| Crystal | Symmetry | Functional | Result |
|---|---|---|---|
| BaLaNiS3 | Cmcm | r2SCAN+rVV10 | B/G 2.28; longitudinal sound velocity 4.16 km/s; shear sound velocity 2.19 km/s; average speed of sound 2.45 km/s; TD 251 K; minimal lattice thermal conductivity (k_min) 0.56 W m-1 K-1 |
| FeB-type TiSi | Pnma | DFT (r2SCAN) | cell volume per atom 14.7 Å³/atom |